Within DFT (r2SCAN), hexagonal nickel silicide (Ni$_{5}$Si$_{3}$) [P6$_{3}$/mcm] is found to have an absorption cross section per unit volume of a small sphere in water from 400 to 700 nm of 17 μm²/μm³ and an absorption cross section per unit volume of a small sphere in water from 700 to 1350 nm of 5.1 μm²/μm³.
tetragonal intermetallic Sc$_{4}$ZrAl$_{5}$ [P4/mmm] was studied in DFT (r2SCAN), where its absorption cross section per unit volume of a small sphere in water from 400 to 700 nm equals 14 μm²/μm³ and its absorption cross section per unit volume of a small sphere in water from 700 to 1350 nm equals 3.6 μm²/μm³.
CaLaNiZn [Amm2] was studied in DFT (r2SCAN), where its absorption cross section per unit volume of a small sphere in water from 400 to 700 nm equals 21 μm²/μm³ and its absorption cross section per unit volume of a small sphere in water from 700 to 1350 nm equals 5.6 μm²/μm³.
hexagonal intermetallic SrCo$_{2}$In$_{9}$ [P6/mmm] was studied in DFT (r2SCAN), where its absorption cross section per unit volume of a small sphere in water from 400 to 700 nm equals 9.7 μm²/μm³ and its absorption cross section per unit volume of a small sphere in water from 700 to 1350 nm equals 2.9 μm²/μm³.
Within DFT (r2SCAN), monoclinic scandium chromium carbide (Sc$_{2}$Cr$_{2}$C$_{3}$) [C2/m] is found to have an absorption cross section per unit volume of a small sphere in water from 400 to 700 nm of 16 μm²/μm³ and an absorption cross section per unit volume of a small sphere in water from 700 to 1350 nm of 5.8 μm²/μm³.
monoclinic Sc$_{6}$Sb$_{5}$As [C2/m] was studied in DFT (r2SCAN), where its absorption cross section per unit volume of a small sphere in water from 400 to 700 nm equals 13 μm²/μm³ and its absorption cross section per unit volume of a small sphere in water from 700 to 1350 nm equals 4.4 μm²/μm³.
Within DFT (r2SCAN), orthorhombic zirconium nickel germanide (ZrNiGe) [Pnma] is found to have an absorption cross section per unit volume of a small sphere in water from 400 to 700 nm of 13 μm²/μm³ and an absorption cross section per unit volume of a small sphere in water from 700 to 1350 nm of 4.3 μm²/μm³.
Within DFT (r2SCAN), tetragonal strontium magnesium gold germanide (SrMgAuGe$_{2}$) [I$\bar{4}$m2] is found to have an absorption cross section per unit volume of a small sphere in water from 400 to 700 nm of 14 μm²/μm³ and an absorption cross section per unit volume of a small sphere in water from 700 to 1350 nm of 9.3 μm²/μm³.
tetragonal scandium copper germanide (ScCu$_{2}$Ge$_{2}$) [I4/mmm] was studied in DFT (r2SCAN), where its absorption cross section per unit volume of a small sphere in water from 400 to 700 nm equals 17 μm²/μm³ and its absorption cross section per unit volume of a small sphere in water from 700 to 1350 nm equals 5.3 μm²/μm³.
Pt4AuZn10 [R-3m] was studied in DFT (r2SCAN), where its absorption cross section per unit volume of a small sphere in water from 400 to 700 nm equals 18 μm²/μm³ and its absorption cross section per unit volume of a small sphere in water from 700 to 1350 nm equals 2.9 μm²/μm³.
Within DFT (r2SCAN), tetragonal intermetallic Ca$_{2}$YSn$_{9}$ [P4/mmm] is found to have an absorption cross section per unit volume of a small sphere in water from 400 to 700 nm of 10 μm²/μm³ and an absorption cross section per unit volume of a small sphere in water from 700 to 1350 nm of 1.9 μm²/μm³.
Within DFT (r2SCAN), TiCoIrAl [F-43m] is found to have an absorption cross section per unit volume of a small sphere in water from 400 to 700 nm of 6.4 μm²/μm³ and an absorption cross section per unit volume of a small sphere in water from 700 to 1350 nm of 4.6 μm²/μm³.